Computed values

Formula; Space group; Functional; Atomisation energy per atom calculated with diffusion QMC [eV atom⁻¹]
rhombohedral tristrontium diarsenide; R-3c; diffusion Monte Carlo on cohesion (with LDA's fixed nodes); 3.38
trigonal calcium borophosphate; P3_121; diffusion Monte Carlo on cohesion (with LDA's fixed nodes); 6.05
orthorhombic diphosphorus pentaselenide; Fdd2; diffusion Monte Carlo on cohesion (with LDA's fixed nodes); 2.76
trigonal SiH; P-3m1; diffusion Monte Carlo on cohesion (with LDA's fixed nodes); 3.48
orthorhombic LiB2C5N; Pnma; diffusion Monte Carlo on cohesion (with LDA's fixed nodes); 6.64